First-principles data

We ran r2SCAN on Sr2MgMoO6 (P21/c) (at 300 K) and found that its lattice thermal conductivity (a) is 2.7 W/(m K), its lattice thermal conductivity (b) is 2.8 W/(m K) and its lattice thermal conductivity (c) is 2.5 W/(m K).
When KCr<sub>5</sub>S<sub>8</sub> (C2/m, No. 12) (calculated at 300 K) is calculated with r2SCAN, the lattice thermal conductivity is 4.2 W/(m K), the isotopically pure lattice thermal conductivity is 4.2 W/(m K), the lattice thermal conductivity in 100 nm grains is 3.3 W/(m K), the lattice thermal diffusivity is 2.1 mm²/s, the isochoric heat capacity is 1.98 MJ/(m³ K) and the heat capacity weighted anharmonic linewidth percent of frequency is 1.9.
We ran r²SCAN+rVV10 on Bi<sub>2</sub>Se<sub>2</sub>S (R-3m, No. 166) (calculated at 300 K) and found that its lattice thermal conductivity (a) is 3.1 W/(m K), its lattice thermal conductivity (b) is 3.1 W/(m K) and its lattice thermal conductivity (c) is 0.94 W/(m K).
When Cs2CoSiO4 (Cmc21) (at 300 K) is calculated with r²SCAN+U, the lattice thermal conductivity is 1.3 W/(m K), the isotopically pure lattice thermal conductivity is 1.3 W/(m K), the lattice thermal conductivity in 100 nm grains is 1.1 W/(m K), the lattice thermal diffusivity is 0.73 mm²/s, the isochoric heat capacity is 1.74 MJ/(m³ K) and the heat capacity weighted anharmonic linewidth percent of frequency is 3.9.
When Ge4Te3Se (R3m) (at 300 K) is calculated with r²SCAN+rVV10, the lattice thermal conductivity (a) is 2.5 W/(m K), the lattice thermal conductivity (b) is 2.5 W/(m K) and the lattice thermal conductivity (c) is 2.0 W/(m K).
When Co<sub>2</sub>(AsO<sub>4</sub>)Cl (P2<sub>1</sub>/m, No. 11) (calculated at 300 K) is calculated with r²SCAN+U, the lattice thermal conductivity (a) is 4.6 W/(m K), the lattice thermal conductivity (b) is 4.9 W/(m K) and the lattice thermal conductivity (c) is 2.8 W/(m K).
We ran r²SCAN+rVV10 on Ba<sub>2</sub>GaSnAs (P2<sub>1</sub>/m, No. 11) (calculated at 300 K) and found that its lattice thermal conductivity is 1.7 W/(m K), its isotopically pure lattice thermal conductivity is 1.8 W/(m K), its lattice thermal conductivity in 100 nm grains is 1.2 W/(m K), its lattice thermal diffusivity is 1.5 mm²/s, its isochoric heat capacity is 1.14 MJ/(m³ K) and its heat capacity weighted anharmonic linewidth percent of frequency is 1.5.
We ran r²SCAN+rVV10 on PtTe<sub>2</sub>F (C2/m, No. 12) (calculated at 600 K) and found that its lattice thermal conductivity (b) is 4.6 W/(m K).
We ran r2SCAN on olivine-type BeAl<sub>2</sub>O<sub>4</sub> (calculated at 300 K) and found that its lattice thermal conductivity is 28 W/(m K), its isotopically pure lattice thermal conductivity is 29 W/(m K), its lattice thermal conductivity in 100 nm grains is 17 W/(m K), its lattice thermal diffusivity is 9.3 mm²/s, its isochoric heat capacity is 3.04 MJ/(m³ K) and its heat capacity weighted anharmonic linewidth percent of frequency is 0.64. In experiments on BeAl2O4 (Pnma), the thermal conductivity is 0.23 W/(cm K) (olivine, single crystal).
When YAgTe<sub>2</sub>O<sub>8</sub> (I-4, No. 82) (calculated at 600 K) is calculated with r2SCAN, the lattice thermal conductivity is 1.4 W/(m K), the isotopically pure lattice thermal conductivity is 1.4 W/(m K), the lattice thermal conductivity in 100 nm grains is 1.3 W/(m K), the lattice thermal diffusivity is 0.47 mm²/s, the isochoric heat capacity is 2.92 MJ/(m³ K) and the heat capacity weighted anharmonic linewidth percent of frequency is 6.0.
We ran r²SCAN+rVV10 on Ca<sub>5</sub>Sb<sub>2</sub>Te<sub>2</sub> (Cmce, No. 64) (calculated at 600 K) and found that its lattice thermal conductivity (a) is 0.68 W/(m K), its lattice thermal conductivity (b) is 0.56 W/(m K) and its lattice thermal conductivity (c) is 0.64 W/(m K).
We ran r2SCAN on RuO<sub>2</sub> (P4<sub>2</sub>/mnm, No. 136) (calculated at 600 K) and found that its lattice thermal conductivity (a) is 19 W/(m K), its lattice thermal conductivity (b) is 19 W/(m K) and its lattice thermal conductivity (c) is 35 W/(m K).